Crystal; Symmetry; Method; Elastic tensor component C44 [GPa]; Elastic tensor component C55 [GPa]; Elastic tensor component C66 [GPa]
Sc3CuZn; Cmcm; r²SCAN; 56.7; 35.0; 54.3